We ran r2SCAN on tetracalcium trialuminate (space group I-43m, cubic) (remark: signs depend on the cell's orientation) and found that its piezoelectric stress coefficient (e14) is 0.33 C/m².